{"compound": "K4AgPO4", "space_group": "P21/m, monoclinic", "system": "carriers: holes", "method": "HSE", "remark": "or more", "smallest HSE06 direct gap between the top two valence bands near the band edge [eV]": 3.00}